LaYRh4Ge4 (P4/mmm, #123) by r2SCAN meta-GGA -> orbital-resolved DOS at E_F for La 5d (eV⁻¹ per La atom) 0.70, orbital-resolved DOS at E_F for La 4f (eV⁻¹ per La atom) 0.078, orbital-resolved DOS at E_F for Y 4d (eV⁻¹ per Y atom) 0.68, orbital-resolved DOS at E_F for Rh 4d (eV⁻¹ per Rh atom) 0.52, orbital-resolved DOS at E_F for Ge 4s (eV⁻¹ per Ge atom) 0.028, orbital-resolved DOS at E_F for Ge 4p (eV⁻¹ per Ge atom) 0.27
HfIrAl (Cmcm, #63) by r2SCAN meta-GGA -> orbital-resolved DOS at E_F for Hf 5d (eV⁻¹ per Hf atom) 0.50, orbital-resolved DOS at E_F for Ir 5d (eV⁻¹ per Ir atom) 0.30, orbital-resolved DOS at E_F for Al 3p (eV⁻¹ per Al atom) 0.32
Ni4RhCu7 (P-1, #2) by r2SCAN meta-GGA -> orbital-resolved DOS at E_F for Ni 3d (eV⁻¹ per Ni atom) 1.25, orbital-resolved DOS at E_F for Rh 4d (eV⁻¹ per Rh atom) 1.03, orbital-resolved DOS at E_F for Cu 3d (eV⁻¹ per Cu atom) 0.17
plutonium disulfide (P4/nmm, #129) by r2SCAN meta-GGA -> orbital-resolved DOS at E_F for Pu 6d (eV⁻¹ per Pu atom) 0.028, orbital-resolved DOS at E_F for Pu 5f (eV⁻¹ per Pu atom) 0.53, orbital-resolved DOS at E_F for S 3p (eV⁻¹ per S atom) 0.21
ordered HfGa0.5Al0.5 (P2_1/m, #11) by r2SCAN meta-GGA -> orbital-resolved DOS at E_F for Hf 5d (eV⁻¹ per Hf atom) 0.81, orbital-resolved DOS at E_F for Ga 4s (eV⁻¹ per Ga atom) 0.016, orbital-resolved DOS at E_F for Ga 4p (eV⁻¹ per Ga atom) 0.15, orbital-resolved DOS at E_F for Al 3p (eV⁻¹ per Al atom) 0.19
Nb6RhPt5 (Immm, #71) by r2SCAN meta-GGA -> orbital-resolved DOS at E_F for Nb 4d (eV⁻¹ per Nb atom) 0.74, orbital-resolved DOS at E_F for Rh 4d (eV⁻¹ per Rh atom) 0.38, orbital-resolved DOS at E_F for Pt 5d (eV⁻¹ per Pt atom) 0.24
Cs3PbNp3S8 (R-3m) by r2SCAN+rVV10 -> orbital-resolved DOS at E_F for Pb 6s (eV⁻¹ per Pb atom) 0.00, orbital-resolved DOS at E_F for Pb 6p (eV⁻¹ per Pb atom) 0.018, orbital-resolved DOS at E_F for Np 6d (eV⁻¹ per Np atom) 0.066, orbital-resolved DOS at E_F for Np 5f (eV⁻¹ per Np atom) 1.28, orbital-resolved DOS at E_F for S 3p (eV⁻¹ per S atom) 0.032
YTiIr2Ga (I-4m2, #119) by r2SCAN meta-GGA -> orbital-resolved DOS at E_F for Y 4d (eV⁻¹ per Y atom) 0.56, orbital-resolved DOS at E_F for Ti 3d (eV⁻¹ per Ti atom) 0.88, orbital-resolved DOS at E_F for Ir 5d (eV⁻¹ per Ir atom) 0.33, orbital-resolved DOS at E_F for Ga 4s (eV⁻¹ per Ga atom) 0.054, orbital-resolved DOS at E_F for Ga 4p (eV⁻¹ per Ga atom) 0.46
ordered Sr0.75Ca0.25Mg (P4/mmm, #123) by r2SCAN meta-GGA -> orbital-resolved DOS at E_F for Sr 4d (eV⁻¹ per Sr atom) 1.04, orbital-resolved DOS at E_F for Ca 3d (eV⁻¹ per Ca atom) 0.88
V3WRu2 (P4/mmm, #123) by r2SCAN meta-GGA -> orbital-resolved DOS at E_F for V 3d (eV⁻¹ per V atom) 0.98, orbital-resolved DOS at E_F for W 5d (eV⁻¹ per W atom) 0.17, orbital-resolved DOS at E_F for Ru 4d (eV⁻¹ per Ru atom) 0.46
Li2Ti2Ir2GaSi (P-4m2, #115) by r2SCAN meta-GGA -> orbital-resolved DOS at E_F for Ti 3d (eV⁻¹ per Ti atom) 2.04, orbital-resolved DOS at E_F for Ir 5d (eV⁻¹ per Ir atom) 0.54, orbital-resolved DOS at E_F for Ga 4s (eV⁻¹ per Ga atom) 0.016, orbital-resolved DOS at E_F for Ga 4p (eV⁻¹ per Ga atom) 1.07, orbital-resolved DOS at E_F for Si 3p (eV⁻¹ per Si atom) 0.61
Er2CdGe2 (P4/mbm) by r2SCAN meta-GGA -> orbital-resolved DOS at E_F for Er 5d (eV⁻¹ per Er atom) 0.47, orbital-resolved DOS at E_F for Cd 4d (eV⁻¹ per Cd atom) 0.013, orbital-resolved DOS at E_F for Ge 4s (eV⁻¹ per Ge atom) 0.004, orbital-resolved DOS at E_F for Ge 4p (eV⁻¹ per Ge atom) 0.14
Y2Co2Zn (P4/mbm, #127) by r2SCAN meta-GGA -> orbital-resolved DOS at E_F for Y 4d (eV⁻¹ per Y atom) 0.66, orbital-resolved DOS at E_F for Co 3d (eV⁻¹ per Co atom) 1.06, orbital-resolved DOS at E_F for Zn 3d (eV⁻¹ per Zn atom) 0.011
Ti8FeZn3 (P4/mmm, #123) by r2SCAN meta-GGA -> orbital-resolved DOS at E_F for Ti 3d (eV⁻¹ per Ti atom) 0.84, orbital-resolved DOS at E_F for Fe 3d (eV⁻¹ per Fe atom) 0.37, orbital-resolved DOS at E_F for Zn 3d (eV⁻¹ per Zn atom) 0.017
ordered V3Ge0.5Si0.5 (Pm-3, #200) by r2SCAN meta-GGA -> orbital-resolved DOS at E_F for V 3d (eV⁻¹ per V atom) 1.34, orbital-resolved DOS at E_F for Ge 4s (eV⁻¹ per Ge atom) 0.016, orbital-resolved DOS at E_F for Ge 4p (eV⁻¹ per Ge atom) 0.17, orbital-resolved DOS at E_F for Si 3p (eV⁻¹ per Si atom) 0.17
Ni5Cu2Zn4 (P-1, #2) by r2SCAN meta-GGA -> orbital-resolved DOS at E_F for Ni 3d (eV⁻¹ per Ni atom) 0.84, orbital-resolved DOS at E_F for Cu 3d (eV⁻¹ per Cu atom) 0.13, orbital-resolved DOS at E_F for Zn 3d (eV⁻¹ per Zn atom) 0.012